DFT results

crystal	symmetry	theory	volume [Å³/atom]
La2PuRb3Se6	C2/m	r²SCAN+rVV10	33.0
gallium orthotantalate	C2/m	HSE	12.4